Simulation summary

At the r²SCAN level, orthorhombic Sr<sub>5</sub>Se<sub>4</sub>Te (Immm, #71) (+3.6% uniaxial strain along [001]) shows a lowest optical phonon at the zone centre (negative if imaginary) of 59.15 cm⁻¹, a mean electronic relative permittivity of 4.811 and a long-wavelength refractive index (mean over directions) of 2.193.

At the DFT-LDA level, B19 VPt (Pmma) shows a lowest optical phonon at the zone centre (negative if imaginary) of 100.5 cm⁻¹.

According to GGA-PBEsol, tetragonal InPdCa<sub>2</sub>N (P4/mmm, #123) has a lowest optical phonon at the zone centre (negative if imaginary) of -31.01 cm⁻¹.

At the r²SCAN level, rhombohedral In<sub>6</sub>Ni<sub>2</sub>CuPd<sub>3</sub> (R-3, #148) shows a lowest optical phonon at the zone centre (negative if imaginary) of 49.15 cm⁻¹.